First-principles data

crystal & space group & case & method & remark & result \\
\hline
amorphous hafnium aluminum strontium oxynitride (Hf$_{0.54}$Al$_{0.23}$Sr$_{0.23}$O$_{0.662}$N$_{0.662}$) & - & - & r²SCAN+rVV10 & a learned potential made the glass & mean Born charge of Al 2.73 e; mean Born charge of Hf 4.24 e; mean Born charge of N -2.92 e; mean Born charge of O -2.39 e; mean Born charge of Sr 2.62 e \\
NaLiS & P4/nmm & - & r2SCAN meta-GGA & - & F$_{vib}$(50 K) 44 meV/atom; F$_{vib}$(100 K) 42 meV/atom; F$_{vib}$(200 K) 30 meV/atom; F$_{vib}$(298 K) 7 meV/atom; F$_{vib}$(600 K) -101 meV/atom; F$_{vib}$(1000 K) -303 meV/atom \\
rock-salt SnSe & Fm-3m & holes & HSE06+SOC & - & thermopower at 600 K for a doping level of 1e+18 cm⁻³ -22 uV/K; thermopower at 600 K for a doping level of 1e+19 cm⁻³ 92 uV/K; thermopower at 600 K for a doping level of 1e+20 cm⁻³ 145 uV/K; thermopower at 600 K for a doping level of 1e+21 cm⁻³ 73 uV/K \\
RhTaTi & Cmcm, orthorhombic & - & r2SCAN meta-GGA & - & per-atom electron population of the occupied Ti(3d) states 2.8; Ti 3d-band center vs. E$_{F}$ (occupied states) -2.39 eV; per-atom electron population of the occupied Ta(5d) states 4.1; Ta 5d-band center vs. E$_{F}$ (occupied states) -2.48 eV; per-atom electron population of the occupied Rh(4d) states 8.3; Rh 4d-band center vs. E$_{F}$ (occupied states) -3.56 eV \\
ZrAgNaTe$_{3}$ & P2$_{1}$/m, monoclinic & - & r²SCAN+rVV10 & - & V$_{zz}$ at the Na nucleus 0.34 ×10²¹ V/m²; EFG asymmetry parameter η at the Na site 0.35; Na quadrupolar coupling constant C$_{Q}$ (absolute value) 0.867 MHz; highest nuclear quadrupole resonance frequency of sodium 0.442 MHz; V$_{zz}$ at the Ag nucleus 1.65 ×10²¹ V/m²; EFG asymmetry parameter η at the Ag site 0.37 \\
stillwellite (CeSiBO$_{5}$) & P3$_{1}$, trigonal & - & r²SCAN+U and HSE06 & - & peak electromechanical coupling k² of the shear thickness mode 0.7 %; max. e31,f (clamped film) 0.37 C/m²; maximum energy harvesting figure of merit 1.4 GPa \\
AlScLa$_{2}$O$_{6}$ & P2$_{1}$/c, monoclinic & - & r2SCAN meta-GGA & - & conduction-band density-of-states effective mass 4.4 m0; effective density of states in the conduction band at 300 K 2.3e+20 per cm³; energy of the next conduction band above the lowest one 0.01 eV; m$_{h}$ 2.0 m0; hole density-of-states effective mass 3.5 m0; 300 K effective density of valence-band states N$_{V}$ 1.7e+20 per cm³ \\
GdBi3V4O16 & C222 & - & r²SCAN shifted to the HSE06 gap & - & n(0) 2.23; high-frequency dielectric constant 4.97; real refractive index (589 nm) 2.32; long-wavelength Δn 0.222; birefringence at 589 nm 0.256; ν$_{d}$ 19 \\
Gd$_{4}$Ca$_{3}$O$_{9}$ & R3, rhombohedral & - & r2SCAN meta-GGA & - & magnetic moment per atom 0.00 μB per atom \\
Na6CoS4 & P63mc & (10-10) surface, ending in Na over 2 Na & r2SCAN meta-GGA & - & atom-projected moment m of the Co atoms closest to the surface 2.36 μB \\
TaCaAsO$_{6}$ & P$\bar{3}$1c, trigonal & - & r2SCAN meta-GGA & - & rms atomic displacement of calcium per Cartesian direction at 0 K 0.049 Å; rms atomic displacement of tantalum per Cartesian direction at 0 K 0.031 Å; rms atomic displacement of arsenic per Cartesian direction at 0 K 0.034 Å; rms atomic displacement of oxygen per Cartesian direction at 0 K 0.054 Å \\
Pb$_{3}$BeS$_{4}$ & I$\bar{4}$2m, tetragonal & - & DFT (PBEsol) & doubtful: the gap is so narrow that the bands may be inverted & average electron effective mass 0.91 m0 \\
HfVSi & I4/mmm & - & r2SCAN meta-GGA & - & G 77.3 GPa; modulus of elasticity in tension 198 GPa; ν 0.28; theoretical density 8.95 g/cm3; B 150 GPa \\
TaNd$_{3}$O$_{7}$ & Cmcm, orthorhombic & - & HSE06 hybrid DFT & 4f levels left out & calculated minimum direct band gap 4.97 eV; calculated E$_{gap}$ with SO coupling 4.91 eV; calculated SOC-corrected minimum direct gap 4.91 eV \\
Rb2CeSnSe4 & P2/m & - & r²SCAN+SOC & - & valence-band spin splitting 0.00 meV; α (VB spin splitting) 0.00 eV Å; conduction-band spin splitting 0.00 meV; spin-splitting strength α in the conduction band 0.00 eV Å \\
MgPt4Ni2Pd2 & Imm2 & - & DFT-LDA & - & magnetic moment per atom 0.02 μB per atom \\